At the r²SCAN level, SrW2Si2C in P4/mmm shows a cell volume of 99.14 Å³ and a number of atoms in the cell of 6.

According to r²SCAN, Ta2NbAsP2 in Amm2 has a volume of the conventional unit cell (Z = 2) of 196.6 Å³.

According to r²SCAN, MnCuZnGa in Pmmm has a cell volume V (Z = 1) of 53.68 Å³.

At the LAK level, BaFeSi4O10 in P4/ncc shows a unit-cell volume (Z = 4) of 926.1 Å³.